First-principles data

The (001) face of Tm2Rh3Ge5 in C2/c was studied in RPBE, where its ΔE_C (RPBE) equals 2.94 eV.